First-principles data

Compound, Space group, Case, Functional, Remark, Formation energy [eV]
Pd3AgS4, P42/m, "neutral S interstitial, 32-atom cell, from the pure elements", r2SCAN+rVV10, -, 1.31
tetragonal Nb6WRh, I4/mmm, "neutral Nb vacancy (V_Nb) (8-fold site), 32-site supercell, all Δμ = 0 relative to the elemental phases", DFT (r2SCAN), -, 3.29
Ba3LaAu4, P4/mmm, "neutral Au-on-La antisite, 32-atom cell, from the pure elements", PBEsol+D3(BJ), doubtful: it includes the strain energy of another functional's geometry, 2.12
trigonal Sr2Ag3In6, P31m, "neutral Sr vacancy (V_Sr), 33-site supercell, all Δμ = 0 relative to the elemental phases", MACE-MPA-0 (machine-learned potential), -, 2.38